DFT results

Compound  Symmetry  Method  Remark  Highest-frequency Γ mode without LO–TO splitting [cm-1]
IrTi3  Cmcm  GGA-PBEsol  without LO-TO splitting  319